First-principles data

r²SCAN predicts that monoclinic SnZn2GeN4 in Pc, #7 has a magnetic moment of 0.00 μB/formula unit.
GGA-PBEsol predicts that rhombohedral Mo2VTi2 in R-3m, #166 has a magnetic moment of 0.00 μB/formula unit.
r2SCAN+rVV10 predicts that orthorhombic AgYBaS3 in Cmcm, #63 has a magnetic moment of 0.00 μB/formula unit.
r²SCAN gives triclinic NiAsO3 in P1, #1 a magnetic moment of 0.00 μB/formula unit.
GGA-PBEsol gives cubic SnFe3C in Pm-3m, #221 (remark: the magnetic order is undecided) a magnetic moment of 0.00 μB/formula unit.
HSE predicts that rhombohedral Cs2CdSe2O6 in R-3m, #166 has a magnetic moment of 0.00 μB/formula unit.
HSEsol predicts that trigonal Cu2CeLiP2 in P-3m1, #164 has a magnetic moment of 1.00 μB/formula unit.
r²SCAN predicts that triclinic V2LiC21S4 in P1, #1 (remark: the magnetic order is undecided) has a magnetic moment of 2.89 μB/formula unit.
r²SCAN predicts that orthorhombic WBaO3F2 in Pbcm, #57 has a magnetic moment of 0.00 μB/formula unit.
HSE predicts that Ce7Ni3 in P63mc has a magnetic moment of 8.76 μB/formula unit.
HSE predicts that rhombohedral InGd3O6 in R-3, #148 has a magnetic moment of 0.00 μB/formula unit.
GGA-PBE gives YCl3 in C2/m a magnetic moment of 0.00 μB/formula unit.
r²SCAN predicts that hexagonal SnCdLa in P63/mmc, #194 has a magnetic moment of 0.00 μB/formula unit.
r2SCAN+rVV10 predicts that monoclinic ZnLi2SiS4 in Pc, #7 has a magnetic moment of 0.00 μB/formula unit.
r2SCAN+rVV10 gives orthorhombic ScMgNaBr6 in Fdd2, #43 a magnetic moment of 0.00 μB/formula unit.
r2SCAN+rVV10 gives rhombohedral GaScZnO4 in R3m, #160 a magnetic moment of 0.00 μB/formula unit.
r2SCAN+rVV10 gives monoclinic PuPdRbTe3 in P21/m, #11 a magnetic moment of 0.00 μB/formula unit.
PBE+U gives trigonal Cr5Ca5O14 in P-3m1, #164 a magnetic moment of 0.00 μB/formula unit.
r2SCAN+rVV10 gives Sr3Tc2O7 in I4/mmm a magnetic moment of 0.00 μB/formula unit.
GGA-PBE gives orthorhombic VHf3O8 in Cmmm, #65 (remark: another spin order may be lower) a magnetic moment of 1.00 μB/formula unit.
r2SCAN+rVV10 gives trigonal LaSrLiCl6 in P3, #143 a magnetic moment of 0.00 μB/formula unit.
r²SCAN gives rhombohedral C7N in R3m, #160 a magnetic moment of 0.00 μB/formula unit.
r2SCAN+rVV10 gives Na2TlPuBr8 in P2/m a magnetic moment of 0.00 μB/formula unit.
r²SCAN predicts that monoclinic MoCa3O5 in P21/c, #14 has a magnetic moment of 0.00 μB/formula unit.
r²SCAN gives tetragonal ZnCdTe2 in I-42d, #122 a magnetic moment of 0.00 μB/formula unit.
r2SCAN+U+rVV10 predicts that trigonal VBiTlI6 in P312, #149 has a magnetic moment of 0.00 μB/formula unit.
HSE06+D3 predicts that tetragonal ZrOTe in P4/nmm, #129 has a magnetic moment of 0.00 μB/formula unit.
r2SCAN+rVV10 gives monoclinic Sc4Se5 in C2/c, #15 a magnetic moment of 0.00 μB/formula unit.
r²SCAN predicts that monoclinic CdAg2Lu2S5 in C2/m, #12 has a magnetic moment of 0.00 μB/formula unit.
r²SCAN gives orthorhombic BeCu2SiSe4 in Pmn21, #31 a magnetic moment of 0.00 μB/formula unit.
r2SCAN+rVV10 predicts that Zn2AuInSn2Te8 in P-4 has a magnetic moment of 0.00 μB/formula unit.
GGA-PBE gives triclinic FeMn2P12 in P-1, #2 a magnetic moment of 0.00 μB/formula unit.